## TiMoReS6 (Cm), two-dimensional (2D) nanosheet, 2-layer slab
r2SCAN+rVV10 results
vacuum work function: 5.6 eV

## Bi2O2Se (I4/mmm)
r2SCAN+rVV10 results
calculated energy band gap: 0.8 eV

## CaTa2O(P4O13)(P2O7) (C2/m), Ca on Ta's site, site 4g at 0 0.24 0
r2SCAN with HSE06 band edges results
remark: further charges may be stable
zero-phonon line for hole capture in charge state -3: 2.43 eV
lattice relaxation energy for hole capture by the -3 charge state: 0.48 eV
average phonon energy for hole capture in charge state -3: 98 meV
HR factor S, lower limit (h⁺ capture, charge state -3): 4.8
classical energy barrier for hole capture by multiphonon emission at charge -3: 2.00 eV
luminescence band maximum for radiative capture of a hole by the defect with charge -3: 1.95 eV

## RbAuPuS3 (Cmcm)
r2SCAN+rVV10 shifted to the HSE06 gap results
refractive index n along [100] at λ = 589 nm: 2.64
refractive index n along [010] at λ = 589 nm: 2.49
real part of the refractive index for E ∥ c at 589 nm: 2.72

## Zr5Ni4Al (P4/m)
DFT-r2SCAN results
remark: without LO-TO splitting
highest Γ-point phonon frequency: 287 cm⁻¹

## Sr8As5Te (I-4)
r2SCAN+rVV10 results
electric field gradient (EFG) V_zz at tellurium nuclei: 5.03 ×10²¹ V/m²
EFG asymmetry (Te): 0.00

## CrB-type CaSi
DFT-r2SCAN results
average on-site harmonic force constant for calcium: 74 N/m
average on-site harmonic force constant for silicon: 111 N/m

## C20H44Li2N4 (P-1), (10-1) surface, ending in H (out of C2H3) over H, H, CH, H, H, C2H2 (out of C2H3) and H
r2SCAN+rVV10 results
outward displacement of the outermost H atoms relative to the slab centre: 0.06 angstrom

## MnF3 (C2/c)
r2SCAN+rVV10 results
remark: the magnetic order is undecided
net magnetic moment μ: 1.0 μB per atom

## La2Cu3InAl4 (P-4m2)
DFT-r2SCAN results
interband ε_2 at 0.5 eV: 58
interband ε_2 at 0.75 eV: 28
interband ε_2 at 1 eV: 22
interband ε_2 at 1.25 eV: 21
interband ε_2 at 1.5 eV: 18
interband ε_2 at 2 eV: 20

## BaMoO3 (C2221)
r2SCAN+U results
rms atomic displacement of barium per Cartesian direction at 0 K: 0.043 angstrom
rms atomic displacement of molybdenum per Cartesian direction at 0 K: 0.033 angstrom
rms atomic displacement of oxygen per Cartesian direction at 0 K: 0.060 angstrom

## HfNbTi3C5 (I4mm), (1 1 0) slab, 6.6 Å thick
DFT-HSE06 results
calculated energy band gap: 0.0 eV